Calculated properties

According to r2SCAN, Ti4Ir2Zn3 (C2/m) has a D(E_F) with spin-orbit interaction of 0.71 per eV per atom and a cohesive energy E_c including the spin-orbit interaction of 4.49 eV/atom.
According to r2SCAN, PdPtAuZn (P4mm) has a D(E_F) with spin-orbit interaction of 0.32 per eV per atom.
According to r2SCAN, Sc2ZnSn2 (P4/mbm) has a D(E_F) with spin-orbit interaction of 0.37 per eV per atom.
At the r2SCAN level, TaFeRuIr (Pmmm) shows a D(E_F) with spin-orbit interaction of 0.61 per eV per atom and a cohesive energy E_c including the spin-orbit interaction of 6.53 eV/atom.
According to r2SCAN, BaAuSi (P-6m2) has a D(E_F) with spin-orbit interaction of 0.75 per eV per atom.
According to r2SCAN, La5Al2Sb (I4/mcm) has a D(E_F) with spin-orbit interaction of 0.84 per eV per atom.
At the r2SCAN level, FeIr3 (C2/m) shows a D(E_F) with spin-orbit interaction of 0.67 per eV per atom and a cohesive energy E_c including the spin-orbit interaction of 6.04 eV/atom.
At the r2SCAN level, Pd6Au3Te (P21/m) shows a D(E_F) with spin-orbit interaction of 0.41 per eV per atom.
At the r2SCAN level, Ba3Mg7Au4 (C2/m) shows a D(E_F) with spin-orbit interaction of 0.59 per eV per atom.
According to r2SCAN+rVV10, Ba2TeBr2F (Ibam) has a D(E_F) with spin-orbit interaction of 0.17 per eV per atom.
At the r2SCAN level, HfZrCO (R3m) shows a D(E_F) with spin-orbit interaction of 0.24 per eV per atom and a cohesive energy E_c including the spin-orbit interaction of 7.45 eV/atom.
At the r2SCAN+rVV10 level, La6Bi2Te3Se (C2/m) shows a D(E_F) with spin-orbit interaction of 0.44 per eV per atom.
According to r2SCAN, Sr2Pt5Si4 (Fmmm) has a D(E_F) with spin-orbit interaction of 0.44 per eV per atom.
At the r2SCAN level, Hf2NbRu3 (P4/mmm) shows a D(E_F) with spin-orbit interaction of 0.57 per eV per atom and a cohesive energy E_c including the spin-orbit interaction of 6.77 eV/atom.
According to r2SCAN, TiW3 (Immm) has a D(E_F) with spin-orbit interaction of 0.74 per eV per atom and a cohesive energy E_c including the spin-orbit interaction of 6.91 eV/atom.
At the r2SCAN level, TaNbAuC (R3m) shows a D(E_F) with spin-orbit interaction of 0.66 per eV per atom.